{"compound": "tetragonal Li₂CdZrF₈", "space_group": "I4̄", "method": "DFT (r2SCAN)", "vibrational entropy S_vib at T = 50 K [J/(mol K)]": 18, "vibrational entropy S_vib at T = 100 K [J/(mol K)]": 65, "vibrational entropy S_vib at T = 200 K [J/(mol K)]": 173, "vibrational entropy S_vib at T = 298 K [J/(mol K)]": 263, "vibrational entropy S_vib at T = 600 K [J/(mol K)]": 452, "vibrational entropy S_vib at T = 1000 K [J/(mol K)]": 600}
{"compound": "tetragonal Cu₂MgSiS₄", "space_group": "I4̄2m", "method": "DFT (r2SCAN)", "vibrational entropy S_vib at T = 50 K [J/(mol K)]": 21.6, "vibrational entropy S_vib at T = 100 K [J/(mol K)]": 68.0, "vibrational entropy S_vib at T = 200 K [J/(mol K)]": 152.8, "vibrational entropy S_vib at T = 298 K [J/(mol K)]": 217.6, "vibrational entropy S_vib at T = 600 K [J/(mol K)]": 346.4, "vibrational entropy S_vib at T = 1000 K [J/(mol K)]": 446.4}
{"compound": "orthorhombic Sc₅As₄Te", "space_group": "Immm", "method": "DFT (r2SCAN)", "vibrational entropy S_vib at T = 50 K [J/(mol K)]": 23, "vibrational entropy S_vib at T = 100 K [J/(mol K)]": 94, "vibrational entropy S_vib at T = 200 K [J/(mol K)]": 224, "vibrational entropy S_vib at T = 298 K [J/(mol K)]": 315, "vibrational entropy S_vib at T = 600 K [J/(mol K)]": 483, "vibrational entropy S_vib at T = 1000 K [J/(mol K)]": 609}
{"compound": "B2S3", "space_group": "P21/c", "method": "r2SCAN+rVV10", "vibrational entropy S_vib at T = 50 K [J/(mol K)]": 14.5, "vibrational entropy S_vib at T = 100 K [J/(mol K)]": 37.0, "vibrational entropy S_vib at T = 200 K [J/(mol K)]": 75.0, "vibrational entropy S_vib at T = 298 K [J/(mol K)]": 106.0, "vibrational entropy S_vib at T = 600 K [J/(mol K)]": 176.0, "vibrational entropy S_vib at T = 1000 K [J/(mol K)]": 234.5, "experiment": "B2S3 (phase not stated): standard entropy 100 J/(mol K) (298 K)"}
{"compound": "orthorhombic VP₂O₇", "space_group": "Fdd2", "method": "r2SCAN+U", "vibrational entropy S_vib at T = 50 K [J/(mol K)]": 12, "vibrational entropy S_vib at T = 100 K [J/(mol K)]": 40, "vibrational entropy S_vib at T = 200 K [J/(mol K)]": 101, "vibrational entropy S_vib at T = 298 K [J/(mol K)]": 156, "vibrational entropy S_vib at T = 600 K [J/(mol K)]": 285, "vibrational entropy S_vib at T = 1000 K [J/(mol K)]": 399}
{"compound": "Ba2Sr2Y2Cu6O13", "space_group": "Fmm2", "method": "DFT (r2SCAN)", "vibrational entropy S_vib at T = 50 K [J/(mol K)]": 52, "vibrational entropy S_vib at T = 100 K [J/(mol K)]": 185, "vibrational entropy S_vib at T = 200 K [J/(mol K)]": 438, "vibrational entropy S_vib at T = 298 K [J/(mol K)]": 632, "vibrational entropy S_vib at T = 600 K [J/(mol K)]": 1030, "vibrational entropy S_vib at T = 1000 K [J/(mol K)]": 1338}
{"compound": "CaIrO4", "space_group": "P21", "method": "DFT (r2SCAN)", "vibrational entropy S_vib at T = 50 K [J/(mol K)]": 7.2, "vibrational entropy S_vib at T = 100 K [J/(mol K)]": 28.2, "vibrational entropy S_vib at T = 200 K [J/(mol K)]": 75.6, "vibrational entropy S_vib at T = 298 K [J/(mol K)]": 116.4, "vibrational entropy S_vib at T = 600 K [J/(mol K)]": 206.4, "vibrational entropy S_vib at T = 1000 K [J/(mol K)]": 279.0}
{"compound": "NbIr3", "space_group": "Pm-3m", "method": "DFT (r2SCAN)", "vibrational entropy S_vib at T = 50 K [J/(mol K)]": 9.2, "vibrational entropy S_vib at T = 100 K [J/(mol K)]": 41.6, "vibrational entropy S_vib at T = 200 K [J/(mol K)]": 97.2, "vibrational entropy S_vib at T = 298 K [J/(mol K)]": 134.0, "vibrational entropy S_vib at T = 600 K [J/(mol K)]": 202.0, "vibrational entropy S_vib at T = 1000 K [J/(mol K)]": 252.4}
{"compound": "monoclinic Na₃TiCl₆", "space_group": "P2₁/c", "method": "r2SCAN+U", "vibrational entropy S_vib at T = 50 K [J/(mol K)]": 48, "vibrational entropy S_vib at T = 100 K [J/(mol K)]": 136, "vibrational entropy S_vib at T = 200 K [J/(mol K)]": 273, "vibrational entropy S_vib at T = 298 K [J/(mol K)]": 365, "vibrational entropy S_vib at T = 600 K [J/(mol K)]": 534, "vibrational entropy S_vib at T = 1000 K [J/(mol K)]": 660}
{"compound": "tetragonal Ba₂ZnN₂", "space_group": "I4/mmm", "method": "DFT (r2SCAN)", "vibrational entropy S_vib at T = 50 K [J/(mol K)]": 24.0, "vibrational entropy S_vib at T = 100 K [J/(mol K)]": 66.5, "vibrational entropy S_vib at T = 200 K [J/(mol K)]": 129.0, "vibrational entropy S_vib at T = 298 K [J/(mol K)]": 171.0, "vibrational entropy S_vib at T = 600 K [J/(mol K)]": 252.5, "vibrational entropy S_vib at T = 1000 K [J/(mol K)]": 314.5}
{"compound": "orthorhombic HgIBr", "space_group": "Cmc2₁", "method": "r2SCAN+rVV10", "vibrational entropy S_vib at T = 50 K [J/(mol K)]": 53.1, "vibrational entropy S_vib at T = 100 K [J/(mol K)]": 93.9, "vibrational entropy S_vib at T = 200 K [J/(mol K)]": 141.6, "vibrational entropy S_vib at T = 298 K [J/(mol K)]": 170.7, "vibrational entropy S_vib at T = 600 K [J/(mol K)]": 222.6, "vibrational entropy S_vib at T = 1000 K [J/(mol K)]": 260.7}
{"compound": "rhombohedral RbTmS₂", "space_group": "R3̄m", "method": "r2SCAN+rVV10", "vibrational entropy S_vib at T = 50 K [J/(mol K)]": 18.0, "vibrational entropy S_vib at T = 100 K [J/(mol K)]": 51.6, "vibrational entropy S_vib at T = 200 K [J/(mol K)]": 105.2, "vibrational entropy S_vib at T = 298 K [J/(mol K)]": 141.2, "vibrational entropy S_vib at T = 600 K [J/(mol K)]": 208.8, "vibrational entropy S_vib at T = 1000 K [J/(mol K)]": 259.2}
{"compound": "trigonal CaMg₅As₄", "space_group": "P3̄m1", "method": "DFT (r2SCAN)", "vibrational entropy S_vib at T = 50 K [J/(mol K)]": 25, "vibrational entropy S_vib at T = 100 K [J/(mol K)]": 94, "vibrational entropy S_vib at T = 200 K [J/(mol K)]": 220, "vibrational entropy S_vib at T = 298 K [J/(mol K)]": 308, "vibrational entropy S_vib at T = 600 K [J/(mol K)]": 475, "vibrational entropy S_vib at T = 1000 K [J/(mol K)]": 601}
{"compound": "monoclinic Ba₂LaRuO₆", "space_group": "C2/m", "method": "DFT (r2SCAN)", "vibrational entropy S_vib at T = 50 K [J/(mol K)]": 31, "vibrational entropy S_vib at T = 100 K [J/(mol K)]": 90, "vibrational entropy S_vib at T = 200 K [J/(mol K)]": 193, "vibrational entropy S_vib at T = 298 K [J/(mol K)]": 271, "vibrational entropy S_vib at T = 600 K [J/(mol K)]": 429, "vibrational entropy S_vib at T = 1000 K [J/(mol K)]": 553}
{"compound": "tetragonal K₂PtCl₄", "space_group": "P4/mmm", "method": "r2SCAN+rVV10", "vibrational entropy S_vib at T = 50 K [J/(mol K)]": 41.3, "vibrational entropy S_vib at T = 100 K [J/(mol K)]": 105.0, "vibrational entropy S_vib at T = 200 K [J/(mol K)]": 200.2, "vibrational entropy S_vib at T = 298 K [J/(mol K)]": 263.9, "vibrational entropy S_vib at T = 600 K [J/(mol K)]": 382.2, "vibrational entropy S_vib at T = 1000 K [J/(mol K)]": 470.4}
{"compound": "Ba2MgC6O6N6", "space_group": "R-3", "method": "DFT (r2SCAN)", "vibrational entropy S_vib at T = 50 K [J/(mol K)]": 25, "vibrational entropy S_vib at T = 100 K [J/(mol K)]": 84, "vibrational entropy S_vib at T = 200 K [J/(mol K)]": 204, "vibrational entropy S_vib at T = 298 K [J/(mol K)]": 304, "vibrational entropy S_vib at T = 600 K [J/(mol K)]": 548, "vibrational entropy S_vib at T = 1000 K [J/(mol K)]": 775}
{"compound": "rhombohedral KPF₆", "space_group": "R3̄", "method": "DFT (r2SCAN)", "vibrational entropy S_vib at T = 50 K [J/(mol K)]": 28.0, "vibrational entropy S_vib at T = 100 K [J/(mol K)]": 68.8, "vibrational entropy S_vib at T = 200 K [J/(mol K)]": 133.6, "vibrational entropy S_vib at T = 298 K [J/(mol K)]": 185.6, "vibrational entropy S_vib at T = 600 K [J/(mol K)]": 301.6, "vibrational entropy S_vib at T = 1000 K [J/(mol K)]": 396.8}
{"compound": "KLi4NbO5", "space_group": "P-1", "method": "DFT (r2SCAN)", "vibrational entropy S_vib at T = 50 K [J/(mol K)]": 10, "vibrational entropy S_vib at T = 100 K [J/(mol K)]": 41, "vibrational entropy S_vib at T = 200 K [J/(mol K)]": 116, "vibrational entropy S_vib at T = 298 K [J/(mol K)]": 187, "vibrational entropy S_vib at T = 600 K [J/(mol K)]": 349, "vibrational entropy S_vib at T = 1000 K [J/(mol K)]": 482}
{"compound": "triclinic MgGaAlTe₃Se", "space_group": "P1", "method": "r2SCAN+rVV10", "vibrational entropy S_vib at T = 50 K [J/(mol K)]": 43.4, "vibrational entropy S_vib at T = 100 K [J/(mol K)]": 105.7, "vibrational entropy S_vib at T = 200 K [J/(mol K)]": 198.8, "vibrational entropy S_vib at T = 298 K [J/(mol K)]": 262.5, "vibrational entropy S_vib at T = 600 K [J/(mol K)]": 380.1, "vibrational entropy S_vib at T = 1000 K [J/(mol K)]": 468.3}
{"compound": "monoclinic Sr₂BiFeO₆", "space_group": "P2₁/c", "method": "r2SCAN+U", "vibrational entropy S_vib at T = 50 K [J/(mol K)]": 17, "vibrational entropy S_vib at T = 100 K [J/(mol K)]": 65, "vibrational entropy S_vib at T = 200 K [J/(mol K)]": 161, "vibrational entropy S_vib at T = 298 K [J/(mol K)]": 238, "vibrational entropy S_vib at T = 600 K [J/(mol K)]": 396, "vibrational entropy S_vib at T = 1000 K [J/(mol K)]": 520}
{"compound": "triclinic Tl₂Te₃O₇", "space_group": "P1̄", "method": "DFT (r2SCAN)", "vibrational entropy S_vib at T = 50 K [J/(mol K)]": 70, "vibrational entropy S_vib at T = 100 K [J/(mol K)]": 152, "vibrational entropy S_vib at T = 200 K [J/(mol K)]": 277, "vibrational entropy S_vib at T = 298 K [J/(mol K)]": 370, "vibrational entropy S_vib at T = 600 K [J/(mol K)]": 557, "vibrational entropy S_vib at T = 1000 K [J/(mol K)]": 703}
{"compound": "monoclinic Al₂V₂O₇", "space_group": "C2/c", "method": "r2SCAN+U", "vibrational entropy S_vib at T = 50 K [J/(mol K)]": 9, "vibrational entropy S_vib at T = 100 K [J/(mol K)]": 37, "vibrational entropy S_vib at T = 200 K [J/(mol K)]": 107, "vibrational entropy S_vib at T = 298 K [J/(mol K)]": 173, "vibrational entropy S_vib at T = 600 K [J/(mol K)]": 328, "vibrational entropy S_vib at T = 1000 K [J/(mol K)]": 458}
{"compound": "CH3NH3F", "space_group": "R3m", "method": "r2SCAN+rVV10", "vibrational entropy S_vib at T = 50 K [J/(mol K)]": 10.8, "vibrational entropy S_vib at T = 100 K [J/(mol K)]": 34.2, "vibrational entropy S_vib at T = 200 K [J/(mol K)]": 72.9, "vibrational entropy S_vib at T = 298 K [J/(mol K)]": 101.7, "vibrational entropy S_vib at T = 600 K [J/(mol K)]": 171.0, "vibrational entropy S_vib at T = 1000 K [J/(mol K)]": 243.0}
{"compound": "orthorhombic C₆H₆CuN₅", "space_group": "Pmmn", "method": "r2SCAN+rVV10", "vibrational entropy S_vib at T = 50 K [J/(mol K)]": 47, "vibrational entropy S_vib at T = 100 K [J/(mol K)]": 119, "vibrational entropy S_vib at T = 200 K [J/(mol K)]": 234, "vibrational entropy S_vib at T = 298 K [J/(mol K)]": 319, "vibrational entropy S_vib at T = 600 K [J/(mol K)]": 508, "vibrational entropy S_vib at T = 1000 K [J/(mol K)]": 679}
{"compound": "rhombohedral RbScO₂", "space_group": "R3̄m", "method": "DFT (r2SCAN)", "vibrational entropy S_vib at T = 50 K [J/(mol K)]": 6.4, "vibrational entropy S_vib at T = 100 K [J/(mol K)]": 24.0, "vibrational entropy S_vib at T = 200 K [J/(mol K)]": 62.0, "vibrational entropy S_vib at T = 298 K [J/(mol K)]": 92.8, "vibrational entropy S_vib at T = 600 K [J/(mol K)]": 156.0, "vibrational entropy S_vib at T = 1000 K [J/(mol K)]": 205.6}
{"compound": "MgTa2O6", "space_group": "Pbcn", "method": "DFT (r2SCAN)", "vibrational entropy S_vib at T = 50 K [J/(mol K)]": 9.0, "vibrational entropy S_vib at T = 100 K [J/(mol K)]": 35.1, "vibrational entropy S_vib at T = 200 K [J/(mol K)]": 99.9, "vibrational entropy S_vib at T = 298 K [J/(mol K)]": 158.4, "vibrational entropy S_vib at T = 600 K [J/(mol K)]": 289.8, "vibrational entropy S_vib at T = 1000 K [J/(mol K)]": 397.8}
{"compound": "orthorhombic Ba₃MgGe₂", "space_group": "Ibam", "method": "DFT (r2SCAN)", "vibrational entropy S_vib at T = 50 K [J/(mol K)]": 52.8, "vibrational entropy S_vib at T = 100 K [J/(mol K)]": 123.6, "vibrational entropy S_vib at T = 200 K [J/(mol K)]": 216.0, "vibrational entropy S_vib at T = 298 K [J/(mol K)]": 273.6, "vibrational entropy S_vib at T = 600 K [J/(mol K)]": 376.8, "vibrational entropy S_vib at T = 1000 K [J/(mol K)]": 453.0}
{"compound": "monoclinic MgMo₂O₇", "space_group": "P2₁/c", "method": "DFT (r2SCAN)", "vibrational entropy S_vib at T = 50 K [J/(mol K)]": 23, "vibrational entropy S_vib at T = 100 K [J/(mol K)]": 67, "vibrational entropy S_vib at T = 200 K [J/(mol K)]": 149, "vibrational entropy S_vib at T = 298 K [J/(mol K)]": 216, "vibrational entropy S_vib at T = 600 K [J/(mol K)]": 359, "vibrational entropy S_vib at T = 1000 K [J/(mol K)]": 478}
{"compound": "monoclinic Ag₃PtF₇", "space_group": "Cm", "method": "DFT (r2SCAN)", "vibrational entropy S_vib at T = 50 K [J/(mol K)]": 67, "vibrational entropy S_vib at T = 100 K [J/(mol K)]": 151, "vibrational entropy S_vib at T = 200 K [J/(mol K)]": 278, "vibrational entropy S_vib at T = 298 K [J/(mol K)]": 368, "vibrational entropy S_vib at T = 600 K [J/(mol K)]": 547, "vibrational entropy S_vib at T = 1000 K [J/(mol K)]": 683}
{"compound": "MnP-type ZrTe", "method": "DFT (r2SCAN)", "vibrational entropy S_vib at T = 50 K [J/(mol K)]": 7.8, "vibrational entropy S_vib at T = 100 K [J/(mol K)]": 26.4, "vibrational entropy S_vib at T = 200 K [J/(mol K)]": 55.0, "vibrational entropy S_vib at T = 298 K [J/(mol K)]": 73.8, "vibrational entropy S_vib at T = 600 K [J/(mol K)]": 107.8, "vibrational entropy S_vib at T = 1000 K [J/(mol K)]": 133.2}
{"compound": "monoclinic NH₄B₃O₅", "space_group": "C2/c", "method": "DFT (r2SCAN)", "vibrational entropy S_vib at T = 50 K [J/(mol K)]": 4, "vibrational entropy S_vib at T = 100 K [J/(mol K)]": 21, "vibrational entropy S_vib at T = 200 K [J/(mol K)]": 68, "vibrational entropy S_vib at T = 298 K [J/(mol K)]": 113, "vibrational entropy S_vib at T = 600 K [J/(mol K)]": 238, "vibrational entropy S_vib at T = 1000 K [J/(mol K)]": 361}
{"compound": "BiP3O9", "space_group": "P21/c", "method": "DFT (r2SCAN)", "vibrational entropy S_vib at T = 50 K [J/(mol K)]": 22, "vibrational entropy S_vib at T = 100 K [J/(mol K)]": 68, "vibrational entropy S_vib at T = 200 K [J/(mol K)]": 156, "vibrational entropy S_vib at T = 298 K [J/(mol K)]": 229, "vibrational entropy S_vib at T = 600 K [J/(mol K)]": 399, "vibrational entropy S_vib at T = 1000 K [J/(mol K)]": 547}